Simulation summary

## Ba4Ag2PbBi2Po2Te4 [#166]
r2SCAN+rVV10 results
conventional cell volume (hexagonal axes, 45 atoms): 1736 Å³
volume per atom: 38.57 Å³

## SnO2 [P42/nmc]
GGA-PBE results
remark: doubtful
conventional cell volume: 70.60 Å³
number of formula units Z: 2
volume per atom: 11.77 Å³

## Sc4In2AlN7 [#160]
GGA-PBE results
conventional cell volume (hexagonal axes): 484.4 Å³
number of formula units Z: 3

## WRuC [#160]
r2SCAN meta-GGA results
conventional cell volume (hexagonal axes, Z = 3): 105.3 Å³